Within r2SCAN meta-GGA, Ti5Pt3 (P63/mcm) is found to have a hull distance of 14 meV per atom, a cohesion energy of 5.91 eV atom⁻¹, a N(EF) of 0.64 per eV per atom, a γ_bare of 12.00 mJ/(mol K²), a density of 10.48 g cm⁻³ and a heat of formation with spin-orbit effects included of -0.861 eV atom⁻¹. Within r2SCAN meta-GGA, TiMoZn2 (P4/mmm) is found to have a hull distance of 82 meV per atom, a cohesion energy of 3.45 eV atom⁻¹, a N(EF) of 0.51 per eV per atom, a γ_bare of 4.84 mJ/(mol K²) and a density of 7.80 g cm⁻³.